Q: What does r²SCAN give for Cu<sub>2</sub>Nb<sub>3</sub>S<sub>6</sub> (Cm)?
A: The formation energy ΔE<sub>cp</sub> relative to the most competing phases is -4 meV/atom and the DOS at the Fermi level is 0.27 per eV per atom.